Formula & Symmetry & Case & Theory & Remark & Result & experimental value \\
\hline
MnTa2Se4 & C2/m, monoclinic & calculated at 600 K & r²SCAN & metallic, and in good metals electrons carry most of the heat; the lattice part leaves out scattering by electrons, so may be too high & a-axis lattice thermal conductivity of a single 100 nm grain 0.86 W/(m K); κ_L ∥ b (within one 100 nm grain) 1.8 W/(m K); lattice thermal conductivity κ_L of an individual 100 nm crystallite along the c axis 1.4 W/(m K) & - \\
Fe6AlGaSi4 & I4/mmm, tetragonal & +1.5% axial strain in the [001] direction & HSEsol & - & density of electronic states g(E) within roughly 0.4 eV on either side of the Fermi level 0.187 states/eV per atom; strain energy 3.015 meV atom⁻¹; uniaxial stress (tension positive) 6.205 GPa & - \\
Ca2Si3O8 & C2/m & +0.5% biaxial strain in the (001) plane & PET-OMat-S (machine-learned potential) & - & strain energy 0.341 meV atom⁻¹; avg. in-plane stress (+ = tension) 1.027 GPa & - \\
C16H20CoN14S2 (1 1 1) & P-1, triclinic & S (out of HNS) termination above CH, HN (out of HNS) and CH2 & r²SCAN+rVV10 & - & computed surface band gap 1.34 eV & - \\
AuAsO4 & C2/c, monoclinic & - & r²SCANh & - & computed minimum direct band gap 3.379 eV & - \\
SrCaZnAsP & Cmc21, orthorhombic & calculated at 300 K & r²SCAN & - & lattice thermal conductivity 2.7 W/(m K); isotopically pure κ_ph 2.7 W/(m K); lattice thermal conductivity κ_L for 100 nm grains 1.9 W/(m K); lattice contribution to the thermal diffusivity 1.7 mm²/s; C_V/V 1.62 MJ/(m³ K); heat-capacity-weighted mean anharmonic linewidth relative to frequency (%) 2.1 & - \\
Te3SeO8 & P-1, triclinic & - & r²SCAN+rVV10 & - & elastic constant C24 9.4 GPa; elastic constant C25 -0.1 GPa; elastic constant C26 -9.4 GPa; elastic constant C34 -2.6 GPa; elastic constant C35 -1.9 GPa; elastic constant C36 1.5 GPa & - \\
LiHf2Ti & P4/mmm, tetragonal & - & MACE-MPA-0 (machine-learned potential) & - & bulk modulus B 64 GPa & - \\
CaAgSn2 & Cmcm & - & r²SCAN & - & shortest Ag–Sn bond length 2.64 Å; shortest Ca–Sn bond length 3.45 Å & - \\
KVOF3 & Pnma, orthorhombic & - & r²SCAN+U & - & mass-specific isochoric heat capacity at 298 K 0.756 J/(g K) & - \\
MoS2 & P63/mmc & Nb on Mo's site & HSE06 & The perfect crystal gains by a distortion that a defect or a carrier set off in another calculation, so it is probably unstable at 0 K, and these numbers are for the undistorted form & acceptor ionization energy (0/1−) 0.43 eV; (0/1−) level's depth below the conduction band minimum 1.32 eV & - \\
beta-OsP4 & P-1, triclinic & - & r²SCAN & - & Bader partial charge averaged over Os sites 0.15 e; Bader partial charge averaged over P sites -0.04 e & - \\
C8H5BrN2S & P-1, triclinic & - & r²SCAN+rVV10 & - & ΔE_hull 333 meV atom⁻¹; E_coh 5.06 eV/atom; density ρ 2.03 g/cm³ & - \\
Cr2TeO6 & P42/mnm, tetragonal & - & HSE06 & - & largest absolute integrated magnetization in any Cr atomic sphere 2.43 μB & ordered moment 2.5 μB (tetragonal, for Cr, neutron diffraction) \\
AuF3 & R-3c, rhombohedral & - & r²SCAN shifted to the HSE06 gap & - & computed absorption onset relative to the band gap 0.73 eV; energy at which direct absorption first reaches 10 per micrometre 2.28 eV; α_direct at λ = 589 nm 0.00 per μm; ideal solar cell efficiency η (thickness L = 0.5 μm, direct absorption) 10.4 % & - \\
Pt3Si & P21/m & - & r²SCAN & - & atomic volume 15.0 Å³ per atom & - \\